DFT results

GGA-PBEsol gives NaCaPt2P2 in P-6m2 a unit cell volume (Z = 1) of 117.8 Å³.

GGA-PBEsol predicts that VS in Pnma has a unit cell volume of 104.8 Å³, a number of formula units Z of 4 and a volume per atom of 13.10 Å³.

r²SCANh gives α-Nb2C in Pnma a unit cell volume of 167.6 Å³, a number of formula units Z of 4 and a volume per atom of 13.97 Å³.

GGA-PBEsol predicts that Sn2SiGe3 in Imm2 has a unit cell volume (12 atoms) of 312.5 Å³.

r²SCAN gives LuNb2Al4 in I4/mmm a unit cell volume of 254.0 Å³, a number of formula units Z of 2 and a volume per atom of 18.14 Å³.

EAM (force field) gives Fe4Co in R-3m a unit cell volume (hexagonal axes, Z = 3) of 173.8 Å³.

PET-MAD-S 1.6 (machine-learned potential) gives In2AlAsSb2 in C2/m a unit cell volume of 631.5 Å³ and a number of formula units Z of 4.

EAM (force field) gives Heusler TiAlCo2 in Fm-3m a unit cell volume of 221.0 Å³ and a number of formula units Z of 4.